DFT results

We ran WC on cubic perovskite BaBiO3 and found that its unit-cell volume is 83.43 Å³ and its number of formula units Z is 1. We ran PBEsol on hexagonal LaBr3 and found that its unit-cell volume (8 atoms) is 242.0 Å³.